First-principles data

CSe2 (No. 64), at 6 GPa by r2SCAN+D3(BJ) (remark: doubtful: two programs disagree under rVV10) => lowest optical phonon frequency at Γ (imaginary shown as negative) 61.31 cm^-1
Rh3ZnIn2 (No. 123) by r²SCAN => Drude plasma energy ħΩ_p 4.50 eV, rms Fermi velocity ⟨v_F²⟩^(1/2) 6.84 ×10⁵ m/s, ρ_0 × λ 20.0 ×10⁻¹⁶ Ω m², lowest free-carrier plasma energy 3.95 eV, maximum plasma frequency 4.75 eV, product of resistivity and electron mean free path along the most favourable axis 18.4 ×10⁻¹⁶ Ω m²